## cubic NaLiAgP [No. 216]
DFT-PBEsol results
bulk modulus B_0: 57 GPa

## monoclinic FeAlF5 [No. 12]
r2SCAN+U results
bulk modulus B_0: 79 GPa

## orthorhombic Hf2ZrPb [No. 63]
DFT-r2SCAN results
bulk modulus B_0: 106 GPa

## orthorhombic Cu2O3 [No. 43]
r2SCAN+U+rVV10 results
bulk modulus B_0: 126 GPa

## rhombohedral Mo2W5 [No. 166]
PET-MAD-S 1.6 (machine-learned potential) results
bulk modulus B_0: 225 GPa

## AgSn2Te3 [Immm]
DFT-r2SCAN results
bulk modulus B_0: 50 GPa

## monoclinic Pb2Mn3Se3Br4 [No. 12]
r2SCAN+U+rVV10 results
bulk modulus B_0: 40 GPa

## Mn8B3C [P422]
DFT-PBEsol results
bulk modulus B_0: 355 GPa

## rhombohedral NaCd6Al5As4S8 [No. 160]
r2SCAN+rVV10 results
bulk modulus B_0: 63 GPa

## FeZrTaO6 [P42nm]
r2SCAN+U results
bulk modulus B_0: 216 GPa

## skutterudite CoAs3
RPBE results
bulk modulus B_0: 106 GPa
measured: bulk modulus 101 GPa (skutterudite)

## hexagonal La2O2S [P-3m1]
DFT-r2SCAN results
bulk modulus B_0: 104 GPa